lanthanum telluride LaTe [Fm-3m, No. 225], on the lattice of InTe
functional: r2SCAN meta-GGA
DOS within ~0.2 eV of EF: 0.587 states/eV per atom
mean Fermi velocity ⟨vF⟩: 7.463 10⁵ m/s
direction-averaged ωp: 5.512 eV
directionally averaged resistivity–mean free path product: 12.94 10⁻¹⁶ Ω m²